{"formula": "Sr4IrO6", "sg": "R-3c", "xc": "DFT (r2SCAN)", "unit cell volume (hexagonal axes) [Å³]": 977.5, "number of atoms in the cell": 66}
{"formula": "HgTaVO6", "sg": "Cm", "xc": "r2SCAN+D4", "conventional cell volume [Å³]": 230.0, "number of atoms in the cell": 18}
{"formula": "KSnVTe4", "sg": "Pm", "xc": "r2SCAN+rVV10", "unit cell volume [Å³]": 240.3, "number of formula units Z": 1, "volume per atom [Å³]": 34.33}
{"formula": "MgVCr2C2", "sg": "P6_3/mmc", "xc": "DFT (r2SCAN)", "volume of the unit cell (Z = 2) [Å³]": 137.8, "volume per atom [Å³]": 11.48}
{"formula": "RbGaO2", "sg": "Pbca", "xc": "hybrid DFT (HSE06)", "volume of the conventional unit cell (Z = 16) [Å³]": 1047, "volume per atom [Å³]": 16.36}
{"formula": "LuTiNbO6", "sg": "R3", "xc": "hybrid DFT (HSE06)", "unit cell volume (hexagonal axes) [Å³]": 339.7, "number of formula units Z": 3, "volume per atom [Å³]": 12.58}
{"formula": "BaAu2Ga2", "sg": "I4/mmm", "xc": "DFT (PBEsol)", "volume of the unit cell (10 atoms) [Å³]": 224.3, "volume per atom [Å³]": 22.43}
{"formula": "Gd2S3", "sg": "I-42d", "xc": "r2SCAN+rVV10", "cell volume (Z = 16) [Å³]": 1753}
{"formula": "HfTi3C2N2", "sg": "Pmmm", "xc": "GFN1-xTB (tight binding)", "cell volume V [Å³]": 80.28, "number of formula units Z": 1}
{"formula": "Li4Ca2CuN3", "sg": "Cmmm", "xc": "hybrid DFT (HSE06)", "volume of the unit cell [Å³]": 270.8, "number of atoms in the cell": 20}
{"formula": "In3GaN4", "sg": "Pm", "xc": "PET-MAD-S 1.6 (machine-learned potential)", "cell volume V [Å³]": 231.1, "number of formula units Z": 2}
{"formula": "Cd3S2Te", "sg": "P3m1", "xc": "DFT (PBE)", "conventional cell volume (6 atoms) [Å³]": 175.1}
{"formula": "Ag5SbO4Se", "sg": "P4/nmm", "xc": "DFT (PBEsol)", "unit cell volume (22 atoms) [Å³]": 366.1}
{"formula": "Sc5Ga3", "sg": "P6_3/mcm", "xc": "vdW-DF3-opt2", "conventional cell volume (Z = 2) [Å³]": 329.1, "volume per atom [Å³]": 20.57}
{"formula": "Ru3Cu2Al5", "sg": "P2/m", "xc": "hybrid DFT (HSE06)", "unit cell volume (Z = 1) [Å³]": 131.4, "volume per atom [Å³]": 13.14}
{"formula": "FrTaB2O6", "sg": "Pmn2_1", "xc": "DFT (r2SCAN)", "volume of the unit cell [Å³]": 295.6, "number of formula units Z": 2}
{"formula": "antiperovskite Rb3AuO", "xc": "DFT (PBEsol)", "unit-cell volume [Å³]": 163.7, "number of formula units Z": 1}
{"formula": "Ca2TmBiO6", "sg": "R3", "xc": "DFT (r2SCAN)", "cell volume V (hexagonal axes, Z = 3) [Å³]": 418.8}
{"formula": "PuPtGe", "sg": "Imm2", "xc": "DFT (r2SCAN)", "cell volume [Å³]": 241.2, "number of formula units Z": 4}
{"formula": "Pb2Ge5Si5", "sg": "P3m1", "xc": "DFT (r2SCAN)", "cell volume V [Å³]": 290.9, "number of formula units Z": 1, "volume per atom [Å³]": 24.24}
{"formula": "ordered Mg0.8Zn0.2S0.2Te0.2Se0.6", "sg": "P1", "xc": "SevenNet-l3i5 (machine-learned potential)", "unit cell volume (10 atoms) [Å³]": 267.5}
{"formula": "ordered Sb2Se0.5Te2.5", "sg": "Imm2", "xc": "DFT (r2SCAN)", "unit-cell volume (20 atoms) [Å³]": 619.9, "volume per atom [Å³]": 30.99}
{"formula": "Cd2HgSeTe2", "sg": "Imm2", "xc": "SevenNet-0+D3(BJ) (machine-learned potential)", "volume of the conventional unit cell (Z = 2) [Å³]": 395.1, "volume per atom [Å³]": 32.92}
{"formula": "akimotoite (MgSiO3)", "sg": "R-3", "xc": "PET-OMat-S (machine-learned potential)", "unit cell volume (hexagonal axes, Z = 6) [Å³]": 272.1}